Calculated properties

copper phosphide (CuP$_{10}$) (space group P$\bar{1}$, no. 2), electrons / HSE06 + spin-orbit coupling / Seebeck coefficient (1e+18 cm⁻³ doping, 600 K): -620 μV K⁻¹ / Seebeck coefficient (1e+19 cm⁻³ doping, 600 K): -422 μV K⁻¹ / Seebeck coefficient (1e+20 cm⁻³ doping, 600 K): -228 μV K⁻¹ / Seebeck coefficient (1e+21 cm⁻³ doping, 600 K): -61 μV K⁻¹
orthorhombic GaPrO$_3$, (001) surface, terminated by 2 O, with O beneath / DFT-r2SCAN / outward displacement of the outermost O atoms relative to the slab centre: -0.24 angstrom
F-43m AlAs(110) on Cmc21 Bi2GeO5(100) / r2SCAN+rVV10 with HSE06 band edges / band offset VBM(film) − VBM(substrate): 2.55 eV
lanthanum nickel arsenide (La$_3$Ni$_4$As$_4$) (space group Immm, no. 71) / DFT-r2SCAN / unscreened free-carrier plasma energy ħω_p: 2.31 eV / minimum unscreened plasma energy over polarizations: 1.30 eV / lowest-energy plasmon: 14.64 eV / total solar absorptance of an opaque surface: 52 % / visible light transmittance of a 10 nm film: 34 % / energy width ΔE of the hyperbolic window: 0.00 eV
francium yttrium manganese selenide (FrYMnSe$_3$) (space group Cmcm, no. 63) / r2SCAN + spin-orbit coupling / magnetocrystalline anisotropy energy per unit volume: 0.14 MJ/m³ / magnetocrystalline anisotropy (MCA): 0.16 meV per magnetic atom
BaMgAg intermetallic (space group I4/mmm, no. 139), (100) surface, 7.1 Å thin film / DFT-PBEsol / E$_{surf}$: 0.57 J/m^2
NbSeS (space group P-6m2) / r2SCAN+rVV10 / ε$_1$ at 633 nm: 11 / absorptive part ε$_2$ of the complex permittivity for 633 nm light: 5.3
titanium tantalum carbide (TiTaC) (space group C2/m, no. 12) / DFT-r2SCAN / 400–700 nm absorption cross section per volume of a sphere in water in the small-particle limit: 12 μm²/μm³ / 700–1350 nm absorption cross section per volume of a sphere in water in the small-particle limit: 6.1 μm²/μm³
lithium rhodium hydride (Li$_4$RhH$_4$) (space group I4/m, no. 87) / DFT-r2SCAN / hydrogen electric field gradient (V$_{zz}$): 0.71 ×10²¹ V/m² / (V$_{xx}$ − V$_{yy}$)/V$_{zz}$ at the H site: 0.23 / magnitude of C$_Q$(H): 0.049 MHz / max. NQR freq. (H): 0.040 MHz
Eu$_2$RhCuIn$_4$ intermetallic (space group Amm2, no. 38) / DFT-r2SCAN / bulk resistivity times mean free path along the axis where the product is largest: 22.4 ×10⁻¹⁶ Ω m² / spin polarization of the current: -23 %
nickel palladium sulfide (Ni$_3$Pd$_3$S$_8$) (space group R$\bar{3}$m, no. 166) / DFT-r2SCAN / density of electronic states at ε$_F$: 0.43 per eV per atom
gamma-In2Se3 (space group P61), at 300 K / r2SCAN+rVV10 / phonon frequency at 50% of cumulative κ$_{lat}$ (grain size 100 nm): 24 cm⁻¹ / phonon frequency at 90% of cumulative κ$_{lat}$ (grain size 100 nm): 58 cm⁻¹